{"formula": "Hg0.3125Mg0.6875S0.5625Te0.4375/ZnTe heterojunction (substrate: ZnTe(001))", "xc": "HSE06 + SOC", "electron barrier from the first layer into the second [eV]": 1.010, "hole barrier from the first layer into the second [eV]": -0.705, "calculated first layer's gap [eV]": 1.683, "calculated second layer's gap [eV]": 1.989}
{"formula": "GaSb0.5625As0.4375/Al0.6875In0.3125As heterojunction (substrate: In0.27Ga0.73As(001))", "xc": "HSE06 + SOC", "electron barrier from the first layer into the second [eV]": 0.207, "hole barrier from the first layer into the second [eV]": 0.931, "calculated first layer's gap [eV]": 0.761, "calculated second layer's gap [eV]": 1.90}
{"formula": "Sr0.5Ba0.5HfO3/SrSnO3 heterojunction (substrate: Sr0.5Ba0.5HfO3(001))", "xc": "a dielectric-dependent hybrid + SOC", "remark": "this method failed a lab check: barrier for electrons", "electron barrier from the first layer into the second [eV]": -2.214}
{"formula": "GaAs0.375Sb0.625/In0.6875Al0.125Ga0.1875As on InP(001)", "xc": "HSE06 + SOC", "electron barrier from the first layer into the second [eV]": -0.467, "hole barrier from the first layer into the second [eV]": 0.527, "calculated first layer's gap [eV]": 0.648, "calculated second layer's gap [eV]": 0.708}
{"formula": "Ga0.375Al0.625P/AlP heterojunction (substrate: Ga0.375Al0.625P(001))", "xc": "HSE06 + SOC", "electron barrier from the first layer into the second [eV]": -0.228, "hole barrier from the first layer into the second [eV]": 0.224, "calculated first layer's gap [eV]": 2.238, "calculated second layer's gap [eV]": 2.234}
{"formula": "Ga0.875Al0.125Sb/GaSb heterojunction (substrate: GaSb(001))", "xc": "HSE06 + SOC", "electron barrier from the first layer into the second [eV]": -0.069, "hole barrier from the first layer into the second [eV]": -0.058, "calculated first layer's gap [eV]": 0.716, "calculated second layer's gap [eV]": 0.589}
{"formula": "GaSb0.5As0.5/Al0.5In0.5As heterojunction (substrate: InP(001))", "xc": "HSE06 + SOC", "electron barrier from the first layer into the second [eV]": 0.0223, "hole barrier from the first layer into the second [eV]": 0.666, "calculated first layer's gap [eV]": 0.741, "calculated second layer's gap [eV]": 1.43}
{"formula": "AlP0.1875As0.8125/In0.0625Al0.9375As0.5P0.5 heterojunction (substrate: GaAs(001))", "xc": "HSE06 + SOC", "electron barrier from the first layer into the second [eV]": -0.079, "hole barrier from the first layer into the second [eV]": 0.081, "calculated first layer's gap [eV]": 1.959, "calculated second layer's gap [eV]": 1.961}
{"formula": "LaLuO3/LaScO3 on LaInO3(001)", "xc": "a dielectric-dependent hybrid + SOC", "remark": "this method failed a lab check: barrier for electrons", "electron barrier from the first layer into the second [eV]": -0.837}
{"formula": "Ca0.5Ba0.5TiO3/La0.5Y0.5Al0.25Sc0.75O3 heterojunction (substrate: SrTiO3(001))", "xc": "a dielectric-dependent hybrid + SOC", "remark": "this method failed a lab check: barrier for electrons", "electron barrier from the first layer into the second [eV]": 2.874}
{"formula": "InP/In0.1875Al0.3125Ga0.5As on InP(110)", "xc": "HSE06 + SOC", "electron barrier from the first layer into the second [eV]": 0.00938, "hole barrier from the first layer into the second [eV]": -0.365, "calculated first layer's gap [eV]": 1.38, "calculated second layer's gap [eV]": 1.03}
{"formula": "Ge/Si0.875Sn0.125 on Ge(001)", "xc": "HSE06 + SOC", "electron barrier from the first layer into the second [eV]": -0.484, "calculated first layer's gap [eV]": 0.716}
{"formula": "GaN/AlN on Al0.5Ga0.5N(0001)", "experiment": "the interface of GaN with AlN: conduction band offset = 2.05 eV (in size, (0001) face)", "xc": "HSE06 + SOC", "electron barrier from the first layer into the second [eV]": 1.39, "calculated first layer's gap [eV]": 3.29, "calculated second layer's gap [eV]": 5.36}
{"formula": "In0.3125Al0.3125Ga0.375As/InP heterojunction (substrate: InP(110))", "xc": "HSE06 + SOC", "electron barrier from the first layer into the second [eV]": -0.006, "hole barrier from the first layer into the second [eV]": 0.353, "calculated first layer's gap [eV]": 1.038, "calculated second layer's gap [eV]": 1.384}
{"formula": "GaSb/In0.0625Ga0.9375As0.25Sb0.75 heterojunction (substrate: GaSb(110))", "xc": "HSE06 + SOC", "electron barrier from the first layer into the second [eV]": -0.404, "hole barrier from the first layer into the second [eV]": 0.066, "calculated first layer's gap [eV]": 0.593, "calculated second layer's gap [eV]": 0.255}
{"formula": "In0.1875Al0.8125As0.6875P0.3125/Ga0.4375Al0.5625As heterojunction (substrate: GaP0.875Sb0.125(001))", "xc": "HSE06 + SOC", "electron barrier from the first layer into the second [eV]": 0.223, "hole barrier from the first layer into the second [eV]": -0.254, "calculated first layer's gap [eV]": 1.77, "calculated second layer's gap [eV]": 1.74}
{"formula": "Al0.1875In0.8125As/AlSb heterojunction (substrate: In0.875Al0.125As(001))", "xc": "HSE06 + SOC", "electron barrier from the first layer into the second [eV]": 1.04, "hole barrier from the first layer into the second [eV]": -0.385, "calculated first layer's gap [eV]": 0.676, "calculated second layer's gap [eV]": 1.33}
{"formula": "Al0.625Ga0.375As0.9375P0.0625/AlAs heterojunction (substrate: AlAs(001))", "xc": "HSE06 + SOC", "electron barrier from the first layer into the second [eV]": -0.160, "hole barrier from the first layer into the second [eV]": 0.213, "calculated first layer's gap [eV]": 1.940, "calculated second layer's gap [eV]": 1.992}
{"formula": "Ge0.65625Si0.34375/Ge0.8125Si0.1875 heterojunction (substrate: Si0.25Ge0.75(110))", "xc": "HSE06 + SOC", "electron barrier from the first layer into the second [eV]": 0.087, "hole barrier from the first layer into the second [eV]": -0.129, "calculated first layer's gap [eV]": 0.955, "calculated second layer's gap [eV]": 0.914}
{"formula": "Hg0.25Mg0.75S0.75Se0.25/GaAs heterojunction (substrate: GaAs(110))", "xc": "HSE06 + SOC", "remark": "this method failed a lab check: barrier for electrons", "electron barrier from the first layer into the second [eV]": 0.298}
{"formula": "Cd0.6875Zn0.3125Te/MgTe heterojunction (substrate: Zn0.375Cd0.625Te(001))", "xc": "HSE06 + SOC", "electron barrier from the first layer into the second [eV]": 0.877, "hole barrier from the first layer into the second [eV]": 0.740, "calculated first layer's gap [eV]": 1.40, "calculated second layer's gap [eV]": 3.02}
{"formula": "AlSb0.5625As0.4375/InP heterojunction (substrate: InP(001))", "xc": "HSE06 + SOC", "electron barrier from the first layer into the second [eV]": -0.611, "hole barrier from the first layer into the second [eV]": 0.515, "calculated first layer's gap [eV]": 1.480, "calculated second layer's gap [eV]": 1.384}
{"formula": "Al0.1875Ga0.8125As0.25P0.75/Al0.6875Ga0.3125As on GaAs(001)", "xc": "HSE06 + SOC", "electron barrier from the first layer into the second [eV]": 0.160, "hole barrier from the first layer into the second [eV]": 0.0747, "calculated first layer's gap [eV]": 1.72, "calculated second layer's gap [eV]": 1.95}
{"formula": "Cd0.625Zn0.375Se/Hg0.125Zn0.5625Cd0.3125Se heterojunction (substrate: InP(001))", "xc": "HSE06 + SOC", "electron barrier from the first layer into the second [eV]": -0.0457, "hole barrier from the first layer into the second [eV]": -0.0665, "calculated first layer's gap [eV]": 1.62, "calculated second layer's gap [eV]": 1.51}
{"formula": "KNbO3/Ag0.5K0.5NbO3 heterojunction (substrate: KNbO3(001))", "xc": "a dielectric-dependent hybrid + SOC", "remark": "this method failed a lab check: barrier for electrons", "electron barrier from the first layer into the second [eV]": 0.081}
{"formula": "In0.9375Ga0.0625As/Al0.3125Ga0.6875P0.125Sb0.875 on InP(001)", "xc": "HSE06 + SOC", "electron barrier from the first layer into the second [eV]": 1.10, "hole barrier from the first layer into the second [eV]": -0.466, "calculated first layer's gap [eV]": 0.346, "calculated second layer's gap [eV]": 0.983}
{"formula": "Zn0.25Cd0.5Mg0.25Te/Hg0.625Zn0.375Te on Cd0.375Mg0.625Te(110)", "xc": "HSE06 + SOC", "electron barrier from the first layer into the second [eV]": -0.885, "hole barrier from the first layer into the second [eV]": -0.472, "calculated first layer's gap [eV]": 1.638, "calculated second layer's gap [eV]": 0.281}